First-principles data

Q: What does DFT (r2SCAN) give for the (10-10) surface plane of NiAs-type CrTe [No. 194] (top layer Te, then 2 Cr)?
A: The tensile surface stress averaged over directions is 1.5 N/m.